First-principles data

Within r2SCAN+rVV10, monoclinic RbTlNbBr6 in C2/c is found to have a Curie temperature of 18 K, a mean field temperature of 24 K, a Curie Weiss temperature of 24 K, a magnon bandwidth of 18 meV, a spin wave stiffness of 107 meV Å² and an exchange stiffness of 0.13 pJ/m.
Within r2SCAN meta-GGA, cubic LaCu3Ni4O12 in Im-3 is found to have a Curie temperature of 424 K, a mean field temperature of 635 K, a Curie Weiss temperature of 635 K and a magnon bandwidth of 723 meV.
Sr2InReO6 in P21/c was studied in r2SCAN meta-GGA, where its Curie temperature equals 57 K, its mean field temperature equals 74 K, its Curie Weiss temperature equals 74 K, its magnon bandwidth equals 35 meV, its spin wave stiffness equals 98 meV Å² and its exchange stiffness equals 0.60 pJ/m.
Cs3BaTc2O8 in P-3m1 was studied in r2SCAN meta-GGA, where its Curie temperature equals 29 K, its mean field temperature equals 37 K, its Curie Weiss temperature equals 37 K and its magnon bandwidth equals 29 meV.
Li2BaCoO4 in I-42m was studied in r2SCAN+U, where its Curie temperature equals 85 K, its mean field temperature equals 110 K, its Curie Weiss temperature equals 110 K, its magnon bandwidth equals 23 meV, its spin wave stiffness equals 49 meV Å² and its exchange stiffness equals 0.95 pJ/m.
rhombohedral RbRu2O8 in R-3m was studied in r2SCAN meta-GGA, where its Curie temperature equals 85 K, its mean field temperature equals 110 K, its Curie Weiss temperature equals 110 K and its magnon bandwidth equals 179 meV.
Within r2SCAN meta-GGA, cubic Sr2YRhO6 in Fm-3m is found to have a Curie temperature of 232 K, a mean field temperature of 315 K, a Curie Weiss temperature of 315 K and a magnon bandwidth of 129 meV.
Within r2SCAN meta-GGA, hexagonal Zr2CuAl3 in P63/mmc is found to have a Curie temperature of 179 K, a mean field temperature of 374 K, a Curie Weiss temperature of 374 K and a magnon bandwidth of 483 meV.
Within r2SCAN+U+rVV10, rhombohedral NiSO3·6H2O in R3 is found to have a Curie temperature of 0.29 K, a mean field temperature of 0.42 K, a Curie Weiss temperature of 0.42 K, a magnon bandwidth of 0.22 meV, a spin wave stiffness of 0.57 meV Å² and an exchange stiffness of 0.00 pJ/m.
Within r2SCAN+U+rVV10, trigonal CsCrGe2Br8 in P-3 is found to have a Curie temperature of 1.9 K, a mean field temperature of 2.9 K, a Curie Weiss temperature of 2.9 K, a magnon bandwidth of 0.76 meV, a spin wave stiffness of 3.1 meV Å² and an exchange stiffness of 0.01 pJ/m.
Within r2SCAN+U, Mn3Cr3Sb2O16 in Cm is found to have a Curie temperature of 62 K, a mean field temperature of 504 K, a Curie Weiss temperature of 280 K and a magnon bandwidth of 214 meV.
Within r2SCAN meta-GGA, tetragonal Cs3Cr2Br7 in I4/mmm is found to have a Curie temperature of 400 K, a mean field temperature of 720 K, a Curie Weiss temperature of 720 K and a magnon bandwidth of 182 meV.
cubic Ag3ZrF8 in Pm-3m was studied in r2SCAN meta-GGA, where its Curie temperature equals 70 K, its mean field temperature equals 88 K, its Curie Weiss temperature equals 88 K and its magnon bandwidth equals 209 meV.
ZnNiVO4 in Imma was studied in r2SCAN+U, where its Curie temperature equals 26 K, its mean field temperature equals 52 K, its Curie Weiss temperature equals 44 K, its magnon bandwidth equals 46 meV, its spin wave stiffness equals 12 meV Å² and its exchange stiffness equals 0.20 pJ/m.
trigonal BaGa(PO4)2 in P-3 was studied in r2SCAN meta-GGA, where its Curie temperature equals 122 K, its mean field temperature equals 157 K, its Curie Weiss temperature equals 157 K and its magnon bandwidth equals 308 meV.
MgPtSbO6 in P-31c was studied in r2SCAN meta-GGA, where its Curie temperature equals 141 K, its mean field temperature equals 195 K, its Curie Weiss temperature equals 195 K and its magnon bandwidth equals 148 meV.